Computed values

Formula  Symmetry  Theory  Remark  Computed direct band gap [eV]
SnSrRb2Te4  I-42m, tetragonal  HSE06 hybrid DFT  -  1.87
SrP  P-62m  HSE06 hybrid DFT  -  1.86
PaNdO4  P4/mmm, tetragonal  HSE06 hybrid DFT  4f levels left out  4.05
HfRb2I4Br2  I4/mmm, tetragonal  HSE06 hybrid DFT  -  3.14